Compound & Symmetry & Functional & Result \\
\hline
hexagonal LaCoP (lanthanum cobalt phosphide) & P63/mmc, no. 194 & DFT (r2SCAN) & nearest neighbours (Co–P) 2.28 Å; nearest neighbours (La–Co) 3.12 Å \\
LiErF4 & I41/a & DFT (r2SCAN) & nearest neighbours (Li–F) 1.88 Å; nearest neighbours (Er–F) 2.21 Å \\
orthorhombic I2Se2TiV & Imm2, no. 44 & r2SCAN+rVV10 & nearest neighbours (Ti–Se) 2.47 Å; nearest neighbours (V–Se) 2.50 Å; nearest neighbours (V–I) 2.85 Å \\
orthorhombic BaCuV2O7 (barium copper vanadium oxide) & Pnma, no. 62 & r2SCAN+U & nearest neighbours (V–O) 1.61 Å; nearest neighbours (Cu–O) 1.96 Å; nearest neighbours (Ba–O) 2.77 Å \\
Ba2SnOF6 & Cc & DFT (r2SCAN) & nearest neighbours (Sn–O) 1.95 Å; nearest neighbours (Sn–F) 2.01 Å; nearest neighbours (Ba–F) 2.62 Å \\
KPt2Pb2 & C2/m & DFT (r2SCAN) & nearest neighbours (Pt–Pb) 2.75 Å; nearest neighbours (K–Pt) 3.31 Å \\
orthorhombic Al2CoIr2ZnZr3 & Amm2, no. 38 & DFT (r2SCAN) & nearest neighbours (Co–Al) 2.46 Å; nearest neighbours (Co–Zn) 2.51 Å; nearest neighbours (Ir–Al) 2.71 Å; nearest neighbours (Zr–Ir) 2.76 Å \\
tetragonal ScMg2TiCu4 intermetallic & P4/mmm, no. 123 & DFT (r2SCAN) & nearest neighbours (Mg–Cu) 2.63 Å; nearest neighbours (Ti–Cu) 2.63 Å; nearest neighbours (Sc–Cu) 2.78 Å \\
rhombohedral Ba3RhPt6B2 (barium rhodium platinum boride) & R-3m, no. 166 & DFT (r2SCAN) & nearest neighbours (Pt–B) 2.19 Å; nearest neighbours (Rh–Pt) 2.93 Å; nearest neighbours (Ba–Pt) 3.21 Å; nearest neighbours (Ba–Rh) 3.32 Å \\
orthorhombic La2Ir intermetallic & Pnma, no. 62 & DFT (r2SCAN) & nearest neighbours (La–Ir) 2.64 Å \\
tetragonal Co2IrO6 (cobalt iridium oxide) & P42/mnm, no. 136 & r2SCAN+U & nearest neighbours (Co–O) 1.87 Å; nearest neighbours (Ir–O) 1.89 Å \\
triclinic Br2Cs2I4U & P-1, no. 2 & r2SCAN+U & nearest neighbours (U–Br) 2.75 Å; nearest neighbours (U–I) 3.02 Å; nearest neighbours (Cs–Br) 3.83 Å \\
ZnGa2Po4 & P-42m & r2SCAN+rVV10 & nearest neighbours (Zn–Po) 2.73 Å; nearest neighbours (Ga–Po) 2.74 Å \\
hexagonal Rb3Sc2Br9 (rubidium scandium bromide) & P63/mmc, no. 194 & r2SCAN+rVV10 & nearest neighbours (Sc–Br) 2.54 Å; nearest neighbours (Rb–Br) 3.68 Å \\
tetragonal Y2ZrIn intermetallic & P4/mmm, no. 123 & DFT (r2SCAN) & nearest neighbours (Y–In) 3.35 Å; nearest neighbours (Y–Zr) 3.35 Å \\
cubic Sc2Ir6B (scandium iridium boride) & Fm-3m, no. 225 & DFT (r2SCAN) & nearest neighbours (Ir–B) 2.07 Å; nearest neighbours (Sc–Ir) 2.83 Å \\
orthorhombic InMg2N4Sb & Pmn21, no. 31 & DFT (r2SCAN) & nearest neighbours (Sb–N) 1.99 Å; nearest neighbours (Mg–N) 2.08 Å; nearest neighbours (In–N) 2.16 Å \\
Tl2UO2F4 & C2/m & r2SCAN+rVV10 & nearest neighbours (U–O) 1.82 Å; nearest neighbours (U–F) 2.20 Å; nearest neighbours (Tl–F) 2.70 Å \\
monoclinic NaSr2LaS4 (sodium strontium lanthanum sulfide) & P2/m, no. 10 & r2SCAN+rVV10 & nearest neighbours (La–S) 2.87 Å; nearest neighbours (Na–S) 2.92 Å; nearest neighbours (Sr–S) 2.96 Å \\
BaCoCm2S5 & I4/mcm & DFT (r2SCAN) & nearest neighbours (Co–S) 2.25 Å; nearest neighbours (Cm–S) 2.76 Å; nearest neighbours (Ba–S) 3.36 Å \\
monoclinic La6FeCu2 intermetallic & P21/c, no. 14 & DFT (r2SCAN) & nearest neighbours (La–Fe) 2.63 Å; nearest neighbours (La–Cu) 3.00 Å \\
orthorhombic Au2CsSbSe4 & I222, no. 23 & r2SCAN+rVV10 & nearest neighbours (Au–Se) 2.43 Å; nearest neighbours (Sb–Se) 2.52 Å; nearest neighbours (Cs–Se) 3.69 Å \\
monoclinic Mg8Zn2Sn intermetallic & C2/m, no. 12 & DFT (r2SCAN) & nearest neighbours (Mg–Zn) 2.71 Å; nearest neighbours (Mg–Sn) 3.00 Å \\
monoclinic TaRhPt3 intermetallic & C2/c, no. 15 & DFT (r2SCAN) & nearest neighbours (Pt–Pt) 2.73 Å; nearest neighbours (Ta–Rh) 2.75 Å \\